Within r2SCAN, orthorhombic GaPt₂Hg₂ [Immm, No. 71] is found to have a volume of the unit cell (10 atoms) of 189.4 Å³.
Within r²SCAN+U, Zr7Ti2O9 [P-62m] is found to have a volume of the unit cell (Z = 2) of 445.0 Å³ and a volume per atom of 12.36 Å³.
triclinic LiSe₅S₃ [P1, No. 1] was studied in BEEF-vdW (remark: doubtful: this method may have relaxed the cell to another structure than the given one), where its volume of the unit cell equals 238.5 Å³ and its number of atoms in the cell equals 9.
Within r²SCAN+rVV10, monoclinic PtCuAgS₂ [P2₁/c, No. 14] is found to have a volume of the unit cell (Z = 6) of 516.9 Å³.
Within r2SCAN, triclinic Cd₂Ag₃CuGe₂S₂Te₆ [P1, No. 1] is found to have a volume of the unit cell (16 atoms) of 458.9 Å³ and a volume per atom of 28.68 Å³.
monoclinic K₂AgF₄ (potassium tetrafluoroargentate(II)) [P2₁/c, No. 14] was studied in r²SCAN+rVV10, where its volume of the unit cell (Z = 2) equals 236.0 Å³.
IrPd3 [Pm-3m] was studied in r2SCAN, where its volume of the unit cell equals 58.86 Å³ and its number of atoms in the cell equals 4.
Within r2SCAN, tetragonal TaHfSe [P4/nmm, No. 129] is found to have a volume of the unit cell (6 atoms) of 123.4 Å³ and a volume per atom of 20.57 Å³.
hexagonal Ga₃Mg₆Li [P6₃mc, No. 186] was studied in r2SCAN, where its volume of the unit cell (Z = 2) equals 402.8 Å³.
Within r²SCAN+D4, triclinic Si₃H₃OBr₇·2H₂O [P1, No. 1] is found to have a volume of the unit cell (20 atoms) of 430.0 Å³.
Within MACE-MPA-0 (machine-learned potential), tetragonal YLu₇N₄Bi₄ [I4̄2m, No. 121] is found to have a volume of the unit cell (Z = 2) of 712.7 Å³.
orthorhombic Sn₄Zn₄Sr₃ [Immm, No. 71] was studied in r2SCAN, where its volume of the unit cell (Z = 2) equals 585.0 Å³.
Within r²SCAN+D3(BJ), tetragonal SrK₂H₂Br₂ [P4/mmm, No. 123] is found to have a volume of the unit cell (Z = 1) of 222.4 Å³.
Within r2SCAN, BaZn(SO4)2 [P-3] is found to have a volume of the unit cell of 160.0 Å³, a number of formula units Z of 1 and a volume per atom of 13.33 Å³.
Within PBE, antiperovskite AlGd₃C is found to have a volume of the unit cell of 120.4 Å³ and a number of atoms in the cell of 5.
Within r²SCAN+rVV10, monoclinic C₁₆H₁₆Br₂O₄S₂ [C2/c, No. 15] is found to have a volume of the unit cell (Z = 4) of 1680 Å³.
Within r2SCAN, monoclinic SnIn₁₆Ti₄₇ [Cm, No. 8] is found to have a volume of the unit cell (Z = 2) of 2350 Å³.
Within r²SCAN+D3(BJ), monoclinic GeS₂ (germanium disulfide) [P2₁/c, No. 14] is found to have a volume of the unit cell of 291.1 Å³ and a number of formula units Z of 4.
Within SevenNet-0 (machine-learned potential), RbWCl6 [R-3m] (remark: doubtful: it relaxed to a cell whose proportions differ from the given one's by over 8%) is found to have a volume of the unit cell (hexagonal axes) of 775.6 Å³ and a number of formula units Z of 3.
Within MACE-MPA-0 (machine-learned potential), monoclinic ordered Ba₀.₅Ca₀.₅S₂ [P2/c, No. 13] is found to have a volume of the unit cell of 324.1 Å³, a number of atoms in the cell of 12 and a volume per atom of 27.01 Å³.
tetragonal V₂B [I4/mcm, No. 140] was studied in optB88-vdW, where its volume of the unit cell (Z = 4) equals 125.9 Å³ and its volume per atom equals 10.49 Å³.
Within PBEsol, monoclinic PbCaBa₂Te₄ [P2/m, No. 10] is found to have a volume of the unit cell (8 atoms) of 295.6 Å³.
Within r²SCAN+rVV10, trigonal BPH₄ [P3₁, No. 144] is found to have a volume of the unit cell (Z = 3) of 205.6 Å³.
Within EAM (force field), tetragonal Au₈Ni [I4/mmm, No. 139] is found to have a volume of the unit cell (18 atoms) of 294.7 Å³.